First-principles data

OsY₂ [I4/mmm, No. 139]; r2SCAN+rVV10; unit cell volume (Z = 2) 150.9 Å³; volume per atom 25.15 Å³
BaO₇Si₂V [Cmcm, No. 63]; r2SCAN+U; unit-cell volume 581.7 Å³; number of formula units Z 4; volume per atom 13.22 Å³
AlCGaNY₆ [F-43m, No. 216]; r²SCAN; conventional cell volume 891.0 Å³; number of atoms in the cell 40
9R-SZn [R3m, No. 160]; PBEsol; unit cell volume (hexagonal axes) 345.9 Å³; number of atoms in the cell 18; volume per atom 19.22 Å³